| compound | symmetry | theory | result |
|---|---|---|---|
| Ti6TaIr5 | Immm | r2SCAN | volume per atom 15.1 A^3/atom |
| CaEuCu2Sb2 | P-3m1 | r2SCAN | ε″ (interband, 0.5 eV) 7.2; ε″ (interband, 0.75 eV) 7.4; ε″ (interband, 1 eV) 4.4; ε″ (interband, 1.25 eV) 2.0; ε″ (interband, 1.5 eV) 2.9; ε″ (interband, 2 eV) 18 |
| film of NiSb2(010) on Ba5Ta4O15(0001) | - | r2SCAN+rVV10 | smallest cross-interface atomic separation 2.88 Å; interface dipole potential step ΔV 1.41 eV |
| Pr4Si3S12 | R3c | r2SCAN | static dielectric constant 22.2 |